anatase TiO2 in I41/amd
functional: PET-OMat-S+D3(BJ) (machine-learned potential)
volume of the conventional unit cell: 137.9 Å³
number of formula units Z: 4
volume per atom: 11.49 Å³

PrNiIn4 in Cmcm, No. 63
functional: r2SCAN+rVV10
cell volume (Z = 4): 533.5 Å³
volume per atom: 22.23 Å³

TaNi5 in P-62m, No. 189
functional: MACE-MPA-0 (machine-learned potential)
unit cell volume: 71.20 Å³
number of atoms in the cell: 6

rocksalt SrS
functional: PET-MAD-S 1.6 (machine-learned potential)
cell volume V: 221.2 Å³
number of atoms in the cell: 8